## Sc-Cu compound Sc3Cu (Pnma, orthorhombic)
r2SCAN results
unscreened Drude plasma energy: 1.28 eV
minimum principal-axis bare plasma energy ħω_p,min: 1.13 eV
lowest plasmon excitation energy: 12.91 eV
plasmonic figure of merit −ε′/ε″ at 633 nm: 0.11
absorptance averaged over the solar spectrum in the opaque limit: 45 %
luminous transmittance T_lum for a 10 nm thin film: 26 %

## GeSSe, nanosheet, on the lattice of SnSSe
LDA+SOC results
calculated bandgap: 0.4 eV